{"compound": "Al1 Ga1 N2", "space_group": "R-3m", "method": "r2SCAN", "relative energy E_rel (reference: P-3m1 ordering) [meV atom⁻¹]": 6.593}